I4/mcm W5Si3(101) on Pm-3m Pd3Sn(111) | r²SCAN+rVV10 | interfacial work of separation: 3.40 J/m^2 | shortest nearest-neighbour distance across the interface: 2.40 Å | ΔΦ (film relative to the substrate): -0.07 eV
P-4m2 AlGaAs2(100) [zincblende (110)] on Fm-3m TmN(100) | r²SCAN+rVV10 | interfacial work of separation: 0.865 J/m^2 | shortest nearest-neighbour distance across the interface: 1.94 Å | interface dipole (ID): 2.08 eV